Q: What does r²SCAN+rVV10 with HSE06 band edges give for cubic CaF2(111) on rhombohedral KLuS2(0001)?
A: The band offset VBM(CaF2) − VBM(KLuS2) is -6.75 eV and the band offset CBM(CaF2) − CBM(KLuS2) is -0.542 eV.

Q: What does MACE-MPA-0 (machine-learned potential) give for Ni4Ag4Ge in #139?
A: The lowest Γ-point phonon frequency excluding acoustic modes (imaginary reported as negative) is 60.07 cm^-1.

Task: estimate the DFT-r2SCAN result for B replacing Be complexed with F replacing O (B_Be–F_O) in wurtzite beryllia in #186 (remark: B_Be–F_O(-4) can rearrange into a lower defect; B_Be–F_O(-4) may not be converged; B_Be–F_O can rearrange into a lower defect).
Answer: pair binding energy for B_Be (q = -3) + F_O (q = -1) → (B_Be-F_O) (q = -4) (positive = bound) 2.23 eV

Q: What does DFT-HSE06 give for HfRhPtAu in #47?
A: The formation enthalpy is -0.96 eV/atom.

Q: What does DFT-r2SCAN give for Zr2Cu2Zn15 in #166?
A: The bulk modulus is 116 GPa.

Q: What does DFT-r2SCAN give for a (0001)-oriented Zr5GeSb3 surface in #193?
A: The surface energy per unit area is 1.38 J/m2.

Task: estimate the r²SCAN with HSE06 band edges result for S replacing O (S_O) in hexagonal yttria in #164 (lattice site 1a (0 0 0), growth environment most favourable for its incorporation) (remark: further charges may be stable).
Answer: defect formation energy at mid-gap 1.29 eV

Task: estimate the r²SCAN+rVV10 result for Ba2ZnBi5 in #107.
Answer: density of states at the Fermi level with spin-orbit coupling 0.58 per eV per atom

Q: What does DFT-r2SCAN give for Y2CuAu4Ga3 in #115?
A: The wavelength at the reflectance minimum is 440 nm and the reflectivity at the dip wavelength is 39 %.

Q: What does r²SCAN+U give for NaPuGe2Br8 in #2?
A: The mean Bader charge on sodium atoms is 0.88 e, the mean Bader charge on plutonium atoms is 1.95 e, the mean Bader charge on germanium atoms is 1.04 e and the mean Bader charge on bromine atoms is -0.61 e.

Task: estimate the DFT-r2SCAN result for the (310) surface of Th3Pd2Si4 in C2/m.
Answer: surface energy per unit area 1.34 J/m2

Task: estimate the DFT-r2SCAN result for Mo4GeSn3 in P-43m.
Answer: cell volume per atom 28.6 Å^3/atom

Task: estimate the DFT-r2SCAN result for Sc2Pt3Cu3 in Pmmm.
Answer: Im ε_inter at ħω = 0.5 eV 43, Im ε_inter at ħω = 0.75 eV 23, Im ε_inter at ħω = 1 eV 24, Im ε_inter at ħω = 1.25 eV 32, Im ε_inter at ħω = 1.5 eV 35 and Im ε_inter at ħω = 2 eV 26

Q: What does r²SCAN+rVV10 give for Ba6IrO2 in #15?
A: The mean Bader charge on barium atoms is 0.84 e, the mean Bader charge on iridium atoms is -2.10 e and the mean Bader charge on oxygen atoms is -1.46 e.

Task: estimate the r²SCAN+U result for MnTaWO6 in #102 (temp. 300 K).
Answer: 50% quantile of the κL-weighted phonon frequency distribution for a 100 nm grain size 86 cm^-1 and 90% quantile of the κL-weighted phonon frequency distribution for a 100 nm grain size 257 cm^-1

Task: estimate the DFT-r2SCAN result for Mg6Sn5Bi in #71.
Answer: formation enthalpy -0.07 eV/atom

Task: estimate the DFT-PBEsol result for Pd3Zn2O8 in #12.
Answer: cell volume per atom 11.2 Å^3/atom

Q: What does G₀W₀@r²SCAN (with r²SCAN's spin-orbit coupling added) give for GaAlP2 in I-42d?
A: The computed smallest direct gap from G0W0 with spin-orbit coupling is 2.50 eV and the computed difference between the direct and fundamental band gaps (G0W0+SOC) is 0.00 eV.

Task: estimate the r²SCAN+U result for CaFe15InSi15O48 in #1 (remark: the magnetic order is undecided).
Answer: net magnetic moment μ 0.00 Bohr magnetons per atom

Task: estimate the DFT-r2SCAN result for KZnP in #194.
Answer: formation enthalpy -0.59 eV/atom

Q: What does r²SCAN with HSE06 band edges give for H in an interstitial position (H_i) in magnesium cyanamide in #194 (Δμ at the growth limit of lowest defect ΔHf)?
A: The defect formation energy at mid-gap is 2.55 eV.

Task: estimate the PET-MAD-S 1.6 (machine-learned potential) result for NaGaAs in #12 (under 6 GPa pressure).
Answer: lowest Γ-point phonon frequency excluding acoustic modes (imaginary reported as negative) 89.40 cm^-1

Q: What does r²SCAN+rVV10 and r²SCAN give for BaSeS2 in P-421m?
A: The max. longitudinal piezo coefficient e is 0.21 C/m², the maximum longitudinal piezoelectric strain coefficient is 3.1 pC/N, the largest shear piezoelectric strain coefficient is 7.5 pC/N, the absolute hydrostatic piezoelectric constant dh is 0.0 pC/N, the maximum longitudinal piezoelectric voltage coefficient is 28.9 mV m/N and the max. thickness-mode k² is 0.5 %.

Task: estimate the DFT-r2SCAN result for Sr2AgAu4Zn3 in P-4m2.
Answer: computed Eg 0.00 eV